Calculations on holes in Ba2GeP2 (space group P21/c) with HSE06 with spin–orbit coupling yield a peak thermoelectric power factor per relaxation time at 300 K of 8.2 ×10¹⁰ W/(m K² s), a peak thermoelectric power factor per relaxation time at 600 K of 19 ×10¹⁰ W/(m K² s) and a peak thermoelectric power factor per relaxation time at 900 K of 22 ×10¹⁰ W/(m K² s).
With r2SCAN with spin–orbit coupling, we obtain for electrons in Ca2As (space group I4/mmm) (remark: The undoped crystal's own electrons and holes change the coefficient by 10 μV/K or more up to 10²⁰ per cm³ at 300 K, up to 10²⁰ at 600 K and up to 10²¹ at 900 K, and the second set's often at heavier doping and lower temperature too. Those values hang on the overlap, and on giving electrons and holes the same relaxation time. r2SCAN can close a real gap. HSE06 gives these bands a gap of 0.39 eV) a peak thermoelectric power factor per relaxation time at 300 K of 3.2 ×10¹⁰ W/(m K² s), a peak thermoelectric power factor per relaxation time at 600 K of 6.6 ×10¹⁰ W/(m K² s) and a peak thermoelectric power factor per relaxation time at 900 K of 14 ×10¹⁰ W/(m K² s).
With r2SCAN with spin–orbit coupling, we obtain for mobile holes (h⁺) in orthorhombic BaZnZr$_{2}$N$_{4}$ (space group Cmcm) (remark: The undoped crystal's own electrons and holes change the coefficient by 10 μV/K or more up to 10¹⁹ per cm³ at 900 K, and the second set's often at heavier doping and lower temperature too. Those values hang on the gap, and on giving electrons and holes the same relaxation time. r2SCAN usually makes a gap too narrow. HSE06 gives these bands a gap of 1.49 eV) a peak thermoelectric power factor per relaxation time at 300 K of 11 ×10¹⁰ W/(m K² s), a peak thermoelectric power factor per relaxation time at 600 K of 23 ×10¹⁰ W/(m K² s) and a peak thermoelectric power factor per relaxation time at 900 K of 33 ×10¹⁰ W/(m K² s).
With HSE06 with spin–orbit coupling, we obtain for holes in BaNiC2 (space group Amm2) a maximum S²σ/τ at 300 K for abs(S) ≥ 100 μV/K of 6.3 ×10¹⁰ W/(m K² s).
With HSE06 with spin–orbit coupling, we obtain for electrons in Ag2CdGeS4 (space group Pmn21) a peak thermoelectric power factor per relaxation time at 300 K of 1.7 ×10¹⁰ W/(m K² s), a peak thermoelectric power factor per relaxation time at 600 K of 4.8 ×10¹⁰ W/(m K² s) and a peak thermoelectric power factor per relaxation time at 900 K of 8.4 ×10¹⁰ W/(m K² s).
With HSE06 with spin–orbit coupling, we obtain for electron carriers in monoclinic SeS (space group C2) a peak thermoelectric power factor per relaxation time at 300 K of 18 ×10¹⁰ W/(m K² s), a peak thermoelectric power factor per relaxation time at 600 K of 45 ×10¹⁰ W/(m K² s) and a peak thermoelectric power factor per relaxation time at 900 K of 78 ×10¹⁰ W/(m K² s).
With DFT-HSE06, we obtain for electrons in Ba2DyBiO6 (space group Fm-3m) a peak thermoelectric power factor per relaxation time at 300 K of 9.3 ×10¹⁰ W/(m K² s), a peak thermoelectric power factor per relaxation time at 600 K of 27 ×10¹⁰ W/(m K² s) and a peak thermoelectric power factor per relaxation time at 900 K of 46 ×10¹⁰ W/(m K² s).
Calculations on electron carriers in orthorhombic ScTaO$_{4}$ (space group Pnc2) with r2SCAN with spin–orbit coupling yield a peak thermoelectric power factor per relaxation time at 300 K of 8.5 ×10¹⁰ W/(m K² s), a peak thermoelectric power factor per relaxation time at 600 K of 24 ×10¹⁰ W/(m K² s) and a peak thermoelectric power factor per relaxation time at 900 K of 34 ×10¹⁰ W/(m K² s).
Calculations on mobile holes (h⁺) in tetragonal CuInGeSe$_{4}$ (space group I$\bar{4}$) with HSE06 with spin–orbit coupling yield a peak thermoelectric power factor per relaxation time at 300 K of 14 ×10¹⁰ W/(m K² s), a peak thermoelectric power factor per relaxation time at 600 K of 38 ×10¹⁰ W/(m K² s) and a peak thermoelectric power factor per relaxation time at 900 K of 57 ×10¹⁰ W/(m K² s).
Calculations on mobile holes (h⁺) in monoclinic RhSiTe (space group P2$_{1}$/c) with r2SCAN with spin–orbit coupling (remark: The undoped crystal's own electrons and holes change the coefficient by 10 μV/K or more up to 10¹⁸ per cm³ at 600 K and up to 10¹⁹ at 900 K, and the second set's often at heavier doping and lower temperature too. Those values hang on the gap, and on giving electrons and holes the same relaxation time. r2SCAN usually makes a gap too narrow. HSE06 gives these bands a gap of 0.95 eV) yield a peak thermoelectric power factor per relaxation time at 300 K of 24 ×10¹⁰ W/(m K² s), a peak thermoelectric power factor per relaxation time at 600 K of 63 ×10¹⁰ W/(m K² s) and a peak thermoelectric power factor per relaxation time at 900 K of 90 ×10¹⁰ W/(m K² s).
With HSE06 with spin–orbit coupling, we obtain for electron carriers in rhombohedral As$_{2}$Se$_{3}$ (space group R$\bar{3}$m) a peak thermoelectric power factor per relaxation time at 300 K of 19 ×10¹⁰ W/(m K² s), a peak thermoelectric power factor per relaxation time at 600 K of 57 ×10¹⁰ W/(m K² s) and a peak thermoelectric power factor per relaxation time at 900 K of 98 ×10¹⁰ W/(m K² s).
Calculations on electron carriers in monoclinic CuP$_{3}$O$_{8}$ (space group C2/m) with r2SCAN with spin–orbit coupling yield a peak thermoelectric power factor per relaxation time at 300 K of 4.9 ×10¹⁰ W/(m K² s), a peak thermoelectric power factor per relaxation time at 600 K of 15 ×10¹⁰ W/(m K² s) and a peak thermoelectric power factor per relaxation time at 900 K of 26 ×10¹⁰ W/(m K² s).
Calculations on mobile holes (h⁺) in rock-salt YSb with r2SCAN with spin–orbit coupling (remark: The undoped crystal's own electrons and holes change the coefficient by 10 μV/K or more up to 10²¹ per cm³ at 300 K, up to 10²¹ at 600 K and up to 10²¹ at 900 K, and the second set's often at heavier doping and lower temperature too. Those values, of which some even have their sign reversed, hang on the overlap, and on giving electrons and holes the same relaxation time. r2SCAN can close a real gap. HSE06 gives these bands no gap) yield a peak thermoelectric power factor per relaxation time at 300 K of 0.18 ×10¹⁰ W/(m K² s), a peak thermoelectric power factor per relaxation time at 600 K of 0.89 ×10¹⁰ W/(m K² s) and a peak thermoelectric power factor per relaxation time at 900 K of 1.9 ×10¹⁰ W/(m K² s).
With HSE06 with spin–orbit coupling, we obtain for mobile holes (h⁺) in monoclinic Ge$_{5}$TeSe$_{4}$ (space group C2/m) a peak thermoelectric power factor per relaxation time at 300 K of 23 ×10¹⁰ W/(m K² s), a peak thermoelectric power factor per relaxation time at 600 K of 74 ×10¹⁰ W/(m K² s) and a peak thermoelectric power factor per relaxation time at 900 K of 120 ×10¹⁰ W/(m K² s).
Calculations on electron carriers in cubic Hg$_{3}$BeTe$_{4}$ (space group P$\bar{4}$3m) with HSE06 with spin–orbit coupling yield a maximum S²σ/τ at 600 K for abs(S) ≥ 100 μV/K of 2.6 ×10¹⁰ W/(m K² s) and a maximum S²σ/τ at 900 K for abs(S) ≥ 100 μV/K of 6.8 ×10¹⁰ W/(m K² s).
Calculations on electron carriers in triclinic Cd(CH$_{4}$N$_{2}$S)$_{2}$(SCN)$_{2}$·2H$_{2}$O (space group P$\bar{1}$) with r2SCAN with spin–orbit coupling yield a peak thermoelectric power factor per relaxation time at 300 K of 13 ×10¹⁰ W/(m K² s), a peak thermoelectric power factor per relaxation time at 600 K of 17 ×10¹⁰ W/(m K² s) and a peak thermoelectric power factor per relaxation time at 900 K of 16 ×10¹⁰ W/(m K² s).
With HSE06 with spin–orbit coupling, we obtain for CB electrons in yttrium copper tin sulfide YCuSnS3 (space group P21/m) a peak thermoelectric power factor per relaxation time at 300 K of 10 ×10¹⁰ W/(m K² s), a peak thermoelectric power factor per relaxation time at 600 K of 27 ×10¹⁰ W/(m K² s) and a peak thermoelectric power factor per relaxation time at 900 K of 44 ×10¹⁰ W/(m K² s).
Calculations on holes in CdZnS2 (space group Pna21) with r2SCAN with spin–orbit coupling yield a peak thermoelectric power factor per relaxation time at 300 K of 11 ×10¹⁰ W/(m K² s), a peak thermoelectric power factor per relaxation time at 600 K of 33 ×10¹⁰ W/(m K² s) and a peak thermoelectric power factor per relaxation time at 900 K of 53 ×10¹⁰ W/(m K² s).
Calculations on electron carriers in monoclinic La$_{2}$AlN$_{3}$ (space group C2/c) with HSE06 with spin–orbit coupling yield a peak thermoelectric power factor per relaxation time at 300 K of 7.0 ×10¹⁰ W/(m K² s), a peak thermoelectric power factor per relaxation time at 600 K of 21 ×10¹⁰ W/(m K² s) and a peak thermoelectric power factor per relaxation time at 900 K of 37 ×10¹⁰ W/(m K² s).
Calculations on n-type conduction in SrYCuTe2Se (space group Cmcm, #63) with r2SCAN with spin–orbit coupling (remark: The undoped crystal's own electrons and holes change the coefficient by 10 μV/K or more up to 10¹⁸ per cm³ at 900 K, and the second set's often at heavier doping and lower temperature too. Those values hang on the gap, and on giving electrons and holes the same relaxation time. r2SCAN usually makes a gap too narrow. HSE06 gives these bands a gap of 1.10 eV) yield a peak thermoelectric power factor per relaxation time at 300 K of 3.4 ×10¹⁰ W/(m K² s), a peak thermoelectric power factor per relaxation time at 600 K of 9.4 ×10¹⁰ W/(m K² s) and a peak thermoelectric power factor per relaxation time at 900 K of 17 ×10¹⁰ W/(m K² s).
Calculations on electron carriers in orthorhombic DyMoB$_{4}$ (space group Pbam) with r2SCAN with spin–orbit coupling (remark: The undoped crystal's own electrons and holes change the coefficient by 10 μV/K or more up to 10¹⁸ per cm³ at 300 K, up to 10²⁰ at 600 K and up to 10²⁰ at 900 K, and the second set's often at heavier doping and lower temperature too. Those values hang on the gap, and on giving electrons and holes the same relaxation time. r2SCAN usually makes a gap too narrow. In the DFT code and without spin-orbit coupling, HSE06 gives these bands a gap of 0.49 eV) yield a peak thermoelectric power factor per relaxation time at 300 K of 25 ×10¹⁰ W/(m K² s), a peak thermoelectric power factor per relaxation time at 600 K of 60 ×10¹⁰ W/(m K² s) and a peak thermoelectric power factor per relaxation time at 900 K of 80 ×10¹⁰ W/(m K² s).
With r2SCAN with spin–orbit coupling, we obtain for electron carriers in tetragonal Pt$_{5}$InAs (space group P4/mmm) (remark: The undoped crystal's own electrons and holes change the coefficient by 10 μV/K or more up to 10²¹ per cm³ at 300 K, up to 10²¹ at 600 K and up to 10²¹ at 900 K, and the second set's often at heavier doping and lower temperature too. Those values hang on the overlap, and on giving electrons and holes the same relaxation time. r2SCAN can close a real gap. HSE06 gives these bands no gap) a peak thermoelectric power factor per relaxation time at 300 K of 1.1 ×10¹⁰ W/(m K² s), a peak thermoelectric power factor per relaxation time at 600 K of 5.3 ×10¹⁰ W/(m K² s) and a peak thermoelectric power factor per relaxation time at 900 K of 10 ×10¹⁰ W/(m K² s).
Calculations on mobile holes (h⁺) in cubic antiperovskite Ca$_{3}$AsN with r2SCAN with spin–orbit coupling (remark: The undoped crystal's own electrons and holes change the coefficient by 10 μV/K or more up to 10¹⁸ per cm³ at 900 K, and the second set's often at heavier doping and lower temperature too. Those values hang on the gap, and on giving electrons and holes the same relaxation time. r2SCAN usually makes a gap too narrow. HSE06 gives these bands a gap of 1.44 eV) yield a peak thermoelectric power factor per relaxation time at 300 K of 5.1 ×10¹⁰ W/(m K² s), a peak thermoelectric power factor per relaxation time at 600 K of 17 ×10¹⁰ W/(m K² s) and a peak thermoelectric power factor per relaxation time at 900 K of 31 ×10¹⁰ W/(m K² s).
With HSE06 with spin–orbit coupling, we obtain for electron carriers in orthorhombic Ca$_{4}$MgS$_{5}$ (space group Immm) a peak thermoelectric power factor per relaxation time at 300 K of 10 ×10¹⁰ W/(m K² s), a peak thermoelectric power factor per relaxation time at 600 K of 27 ×10¹⁰ W/(m K² s) and a peak thermoelectric power factor per relaxation time at 900 K of 47 ×10¹⁰ W/(m K² s).